Calculated properties

We ran r²SCAN on Cs2OsO2F4 (space group I4/mmm, tetragonal) and found that its Cs quadrupolar asymmetry parameter ηQ is 0.00, its highest nuclear quadrupole resonance frequency of cesium is 0.004 MHz, its principal EFG component Vzz at the O site is -7.96 ×10²¹ V/m² and its O quadrupolar asymmetry parameter ηQ is 0.00.

When A-site-ordered perovskite SmCu3Fe4O12 is calculated with r2SCAN+U, the Fe quadrupolar asymmetry parameter ηQ is 0.00, the principal EFG component Vzz at the O site is 8.34 ×10²¹ V/m², the O quadrupolar asymmetry parameter ηQ is 0.99, the modulus of the oxygen nuclear quadrupole coupling e²Qq/h is 5.16 MHz and the highest nuclear quadrupole resonance frequency of oxygen is 1.37 MHz.

We ran r²SCAN on EuAuAs (space group P6_3/mmc, hexagonal) and found that its Eu quadrupolar asymmetry parameter ηQ is 0.00, its principal EFG component Vzz at the As site is -16.7 ×10²¹ V/m² and its As quadrupolar asymmetry parameter ηQ is 0.00.

When FeCo3Ir4 (space group I4/mmm, tetragonal) is calculated with r²SCAN, the Fe quadrupolar asymmetry parameter ηQ is 0.00.

We ran r²SCAN on CrMnPt14 (space group P4/mmm, tetragonal) and found that its Cr quadrupolar asymmetry parameter ηQ is 0.00, its principal EFG component Vzz at the Mn site is -0.15 ×10²¹ V/m² and its Mn quadrupolar asymmetry parameter ηQ is 0.00.

When NiPdZnAl (space group P4mm, tetragonal) is calculated with r²SCAN, the Zn quadrupolar asymmetry parameter ηQ is 0.00, the modulus of the zinc nuclear quadrupole coupling e²Qq/h is 1.82 MHz, the highest nuclear quadrupole resonance frequency of zinc is 0.546 MHz and the principal EFG component Vzz at the Al site is -0.02 ×10²¹ V/m².

When Ni3FeSe4 (space group P-43m, cubic) is calculated with r²SCAN, the Se quadrupolar asymmetry parameter ηQ is 0.00.

We ran r²SCAN on RhIrPt (space group P3m1) and found that its Rh quadrupolar asymmetry parameter ηQ is 0.00.

When YCu3O4 (space group Pm-3n, cubic) is calculated with r2SCAN+U, the O quadrupolar asymmetry parameter ηQ is 0.00, the modulus of the oxygen nuclear quadrupole coupling e²Qq/h is 3.26 MHz and the highest nuclear quadrupole resonance frequency of oxygen is 0.977 MHz.

We ran r²SCAN on Mo12Ga2AlSi (space group Pmmm) and found that its Si quadrupolar asymmetry parameter ηQ is 0.49.

When Li3La3InSi2 (space group P-62m, hexagonal) is calculated with r²SCAN, the In quadrupolar asymmetry parameter ηQ is 0.00, the modulus of the indium nuclear quadrupole coupling e²Qq/h is 273 MHz, the highest nuclear quadrupole resonance frequency of indium is 45.5 MHz, the principal EFG component Vzz at the Si site is -1.47 ×10²¹ V/m² and the Si quadrupolar asymmetry parameter ηQ is 0.00.

We ran r²SCAN on Hf2Ir (space group I4/mcm, tetragonal) and found that its Hf quadrupolar asymmetry parameter ηQ is 0.80 and its highest nuclear quadrupole resonance frequency of hafnium is 371 MHz.

We ran r²SCAN on HfRhAuZn (space group I-4m2, tetragonal) and found that its Hf quadrupolar asymmetry parameter ηQ is 0.00, its principal EFG component Vzz at the Rh site is -5.95 ×10²¹ V/m² and its Rh quadrupolar asymmetry parameter ηQ is 0.00.

We ran r²SCAN on CoPt3 (space group R-3m, rhombohedral) and found that its Co quadrupolar asymmetry parameter ηQ is 0.00.

We ran r²SCAN on BaMgAu4Zn2 (space group R-3m, rhombohedral) and found that its Zn quadrupolar asymmetry parameter ηQ is 0.00, its modulus of the zinc nuclear quadrupole coupling e²Qq/h is 14.6 MHz and its highest nuclear quadrupole resonance frequency of zinc is 4.39 MHz.

We ran r²SCAN on LiAuF4 (space group C2/c, monoclinic) and found that its Li quadrupolar asymmetry parameter ηQ is 0.94, its modulus of the lithium nuclear quadrupole coupling e²Qq/h is 0.039 MHz and its highest nuclear quadrupole resonance frequency of lithium is 0.022 MHz.

We ran r²SCAN on Ba4CaTa3O12 (space group Im-3m, cubic) and found that its Ta quadrupolar asymmetry parameter ηQ is 0.00, its modulus of the tantalum nuclear quadrupole coupling e²Qq/h is 4403 MHz and its highest nuclear quadrupole resonance frequency of tantalum is 943 MHz.

When MoNiPt2 (space group I4/mmm, tetragonal) is calculated with r²SCAN, the Mo quadrupolar asymmetry parameter ηQ is 0.00, the principal EFG component Vzz at the Ni site is -2.16 ×10²¹ V/m² and the Ni quadrupolar asymmetry parameter ηQ is 0.00.

We ran r²SCAN on SrCu2AlSe4 (space group I-42m) and found that its Al quadrupolar asymmetry parameter ηQ is 0.00, its modulus of the aluminum nuclear quadrupole coupling e²Qq/h is 0.179 MHz, its highest nuclear quadrupole resonance frequency of aluminum is 0.054 MHz, its principal EFG component Vzz at the Se site is -17.9 ×10²¹ V/m² and its Se quadrupolar asymmetry parameter ηQ is 0.56.

We ran r²SCAN on CaMn4P12 (space group Im-3, cubic) and found that its P quadrupolar asymmetry parameter ηQ is 0.70.

We ran r2SCAN+U on quadruple perovskite PrCu3Mn4O12 and found that its Mn quadrupolar asymmetry parameter ηQ is 0.00, its modulus of the manganese nuclear quadrupole coupling e²Qq/h is 6.95 MHz, its highest nuclear quadrupole resonance frequency of manganese is 2.09 MHz, its principal EFG component Vzz at the O site is -8.48 ×10²¹ V/m², its O quadrupolar asymmetry parameter ηQ is 0.87 and its modulus of the oxygen nuclear quadrupole coupling e²Qq/h is 5.25 MHz.

When Ba2BiRuO6 (space group Fm-3m, cubic) is calculated with r²SCAN, the Ru quadrupolar asymmetry parameter ηQ is 0.00, the modulus of the ruthenium nuclear quadrupole coupling e²Qq/h is 0.363 MHz, the highest nuclear quadrupole resonance frequency of ruthenium is 0.109 MHz, the principal EFG component Vzz at the O site is 7.87 ×10²¹ V/m², the O quadrupolar asymmetry parameter ηQ is 0.00 and the modulus of the oxygen nuclear quadrupole coupling e²Qq/h is 4.87 MHz.

When ordered In0.25Al0.75Sb (space group P-43m, cubic) is calculated with r2SCAN+rVV10, the Sb quadrupolar asymmetry parameter ηQ is 0.00, the modulus of the antimony nuclear quadrupole coupling e²Qq/h is 35.9 MHz and the highest nuclear quadrupole resonance frequency of antimony is 10.8 MHz.

We ran r²SCAN on ScTiGa2 (space group P4/mmm, tetragonal) and found that its Ga quadrupolar asymmetry parameter ηQ is 0.00, its modulus of the gallium nuclear quadrupole coupling e²Qq/h is 35.6 MHz and its highest nuclear quadrupole resonance frequency of gallium is 17.8 MHz.

We ran r²SCAN on LiCa4B3N6 (space group Im-3m) and found that its B quadrupolar asymmetry parameter ηQ is 0.00, its modulus of the boron nuclear quadrupole coupling e²Qq/h is 3.52 MHz, its highest nuclear quadrupole resonance frequency of boron is 1.76 MHz, its principal EFG component Vzz at the N site is -1.36 ×10²¹ V/m², its N quadrupolar asymmetry parameter ηQ is 0.00 and its modulus of the nitrogen nuclear quadrupole coupling e²Qq/h is 0.672 MHz.

We ran r²SCAN on Ti4AuC2Sb (space group P-6m2, hexagonal) and found that its C quadrupolar asymmetry parameter ηQ is 0.00, its principal EFG component Vzz at the Sb site is -30.7 ×10²¹ V/m², its Sb quadrupolar asymmetry parameter ηQ is 0.00, its modulus of the antimony nuclear quadrupole coupling e²Qq/h is 403 MHz and its highest nuclear quadrupole resonance frequency of antimony is 121 MHz.

We ran r²SCAN on CuSc2Se4 (space group Fd-3m, cubic) and found that its Se quadrupolar asymmetry parameter ηQ is 0.00.